Fe6CGe2 in #189 was studied in AM05 (remark: doubtful: it includes the strain energy of another functional's geometry), where its energy of formation equals -0.09 eV per atom.